When As1 Cu3 S4 (No. 215) (-0.8% biaxial strain in the (001) plane) is calculated with r2SCAN meta-GGA, the theoretical density is 4.526 g/cm^3, the mean nearest-neighbour distance is 2.268 Å, the shortest As–neighbor distance in the first coordination shell is 2.293 Å, the largest As–ligand distance in the first coordination shell is 2.293 Å and the lattice strain perpendicular to the (001) planes is 0.987 %. Experimentally, unstrained As1 Cu3 S4 (phase not stated) has a density of 4.37 g/cm³ (298 K, pycnometric).